DFT results

DFT-r2SCAN run on La3Cu2Sn4 (C2/m, No. 12) finished: unit cell volume = 481.4 Å³, number of formula units Z = 2
DFT-PBE run on RbLiSe (P4/nmm) finished: unit cell volume = 163.1 Å³, number of atoms in the cell = 6
DFT (LDA) run on Ti2Au2AlTl (P-4m2, No. 115) finished: unit-cell volume = 114.7 Å³, number of atoms in the cell = 6, volume per atom = 19.11 Å³
MACE-MPA-0 (machine-learned potential) run on Pb2ZrSnO6 (Fm-3m, No. 225) finished: conventional cell volume (40 atoms) = 576.9 Å³
DFT-r2SCAN run on Rb2LiYBr6 (I4/m, No. 87) finished: unit-cell volume = 653.6 Å³, number of formula units Z = 2
DFT-r2SCAN run on MgH(BH4) (I-4) finished: cell volume = 621.6 Å³, number of formula units Z = 8
DFT-r2SCAN run on MgCuSn2P4 (I-4, No. 82) finished: volume of the conventional unit cell (Z = 2) = 368.5 Å³, volume per atom = 23.03 Å³
DFT (LDA) run on In4NAs2Sb (I-4, No. 82) finished: cell volume = 403.2 Å³, number of formula units Z = 2, volume per atom = 25.20 Å³